Computed values

formula & space group & method & density (RPA) [g cm⁻³] \\
\hline
Sr2Th4H13 & Pmm2 & derived from the RPA on the volume (on r2SCAN's orbitals) & 7.38 \\